Calculated properties

crystal  symmetry  case  method  remark  result
hexagonal TaMo$_{2}$CN$_{2}$  P$\bar{6}$m2  -  DFT-r2SCAN  -  DOS near E$_{F}$ (about ±0.2 eV) 0.316 states/eV per atom
trigonal TaCrSi$_{3}$C$_{5}$  P3m1  -  DFT-r2SCAN  -  DOS near E$_{F}$ (about ±0.2 eV) 0.235 states/eV per atom; degree of spin polarisation around E$_{F}$ -29.63 %; largest local magnetic moment (spin contribution) 2.280 μB
orthorhombic LaHfC (lanthanum hafnium carbide)  Pmmn  -  DFT-HSE06  -  DOS near E$_{F}$ (about ±0.2 eV) 0.712 states/eV per atom
rhombohedral As$_{2}$Te$_{3}$  R$\bar{3}$c  -  DFT-PBEsol  -  DOS near E$_{F}$ (about ±0.2 eV) 0.173 states/eV per atom
trigonal MnRh$_{3}$Ga$_{2}$ intermetallic  P$\bar{3}$m1  (11$\bar{2}$0) surface plane, 8.5 Å thick layer  DFT-PBEsol  -  DOS near E$_{F}$ (about ±0.2 eV) 0.645 states/eV per atom; degree of spin polarisation around E$_{F}$ 16.15 %; largest local magnetic moment (spin contribution) 3.870 μB
tetragonal Mn$_{5}$Fe$_{4}$Rh intermetallic  P4/mmm  -  DFT (LDA)  -  DOS near E$_{F}$ (about ±0.2 eV) 1.273 states/eV per atom; degree of spin polarisation around E$_{F}$ 53.50 %; largest local magnetic moment (spin contribution) 2.312 μB
orthorhombic Y$_{2}$Rh$_{2}$In intermetallic  Immm  -  DFT-PBEsol  -  DOS near E$_{F}$ (about ±0.2 eV) 0.613 states/eV per atom; Hill-averaged shear modulus G$_{H}$ 35.28 GPa; polycrystalline Young's modulus (Hill) 95.80 GPa; direction-averaged Drude plasma frequency 3.734 eV; bulk resistivity × MFP, directional mean 16.15 10⁻¹⁶ Ω m²; ν$_{H}$ 0.358
tetragonal FeCuGa$_{2}$ intermetallic  P4/mmm  -  DFT-r2SCAN  doubtful: it relaxed to a cell whose proportions differ from the given one's by over 8%  DOS near E$_{F}$ (about ±0.2 eV) 0.348 states/eV per atom; mean Fermi speed 6.059 10⁵ m/s; degree of spin polarisation around E$_{F}$ -19.70 %; largest local magnetic moment (spin contribution) 2.458 μB
1T-TiS$_{2}$  -  uniaxial ε_[11$\bar{2}$0] = +2%, ε$_{⊥}$ = 0  rVV10  -  DOS near E$_{F}$ (about ±0.2 eV) 0.135 states/eV per atom; E(ε) − E(0) 3.134 meV per atom; σ$_{uniaxial}$ (tensile > 0) 2.611 GPa
cubic ScZrAl$_{4}$ intermetallic  F$\bar{4}$3m  -  r2SCAN-L  -  DOS near E$_{F}$ (about ±0.2 eV) 0.386 states/eV per atom
orthorhombic Ti$_{4}$N (titanium nitride)  Cmmm  -  TPSS  -  DOS near E$_{F}$ (about ±0.2 eV) 0.699 states/eV per atom
monoclinic Y$_{4}$CSeS$_{2}$  P2/m  -  LAK  -  DOS near E$_{F}$ (about ±0.2 eV) 0.273 states/eV per atom
tetragonal TaMo$_{4}$ intermetallic  I4/mmm  -  DFT (LDA)  -  DOS near E$_{F}$ (about ±0.2 eV) 0.445 states/eV per atom
tetragonal WMo$_{2}$Ni$_{2}$ intermetallic  I4mm  -0.8% uniaxial strain parallel to [001]  r2SCAN+rVV10  -  DOS near E$_{F}$ (about ±0.2 eV) 0.313 states/eV per atom
hexagonal ScSnN (scandium tin nitride)  P$\bar{6}$m2  at a pressure of 10 GPa  DFT-r2SCAN  -  DOS near E$_{F}$ (about ±0.2 eV) 0.201 states/eV per atom
cubic FeCo$_{2}$Ga intermetallic  Fm$\bar{3}$m  -1.5% uniaxial strain parallel to [111]  DFT-HSE06  -  DOS near E$_{F}$ (about ±0.2 eV) 0.719 states/eV per atom; degree of spin polarisation around E$_{F}$ -64.87 %; largest local magnetic moment (spin contribution) 3.225 μB; E(ε) − E(0) 1.900 meV per atom; σ$_{uniaxial}$ (tensile > 0) -2.103 GPa
A15 Nb$_{3}$Pt  Pm$\bar{3}$n  -  DFT-r2SCAN  -  DOS near E$_{F}$ (about ±0.2 eV) 1.282 states/eV per atom
SnGeC6  P3m1  -  DFT (LDA)  -  DOS near E$_{F}$ (about ±0.2 eV) 0.139 states/eV per atom
rhombohedral PtNi$_{3}$S$_{6}$ (platinum nickel sulfide)  R3  -  PBEsol+SOC  -  DOS near E$_{F}$ (about ±0.2 eV) 0.566 states/eV per atom
V5Al4  I4/mmm  -  DFT-PBEsol  -  DOS near E$_{F}$ (about ±0.2 eV) 0.575 states/eV per atom
NbIr3  Pm-3m  +0.75% biaxial strain in the (001) plane  LDA (VWN)  -  DOS near E$_{F}$ (about ±0.2 eV) 0.414 states/eV per atom; mean Fermi speed 5.970 10⁵ m/s
trigonal Pt$_{2}$Zn$_{2}$Si (platinum zinc silicide)  P$\bar{3}$m1  -  MS1  -  DOS near E$_{F}$ (about ±0.2 eV) 0.297 states/eV per atom
trigonal CaLaAuCu intermetallic  P3m1  at the lattice parameters of CaLaIrCu  DFT (LDA)  -  DOS near E$_{F}$ (about ±0.2 eV) 0.906 states/eV per atom; mean Fermi speed 2.601 10⁵ m/s
tetragonal TiMoN (titanium molybdenum nitride)  P4/nmm  -  HISS  -  DOS near E$_{F}$ (about ±0.2 eV) 0.341 states/eV per atom; Hill-averaged shear modulus G$_{H}$ 167.5 GPa; polycrystalline Young's modulus (Hill) 422.7 GPa; C$_{11}$ 555.8 GPa; C$_{12}$ 96.32 GPa; C$_{13}$ 201.9 GPa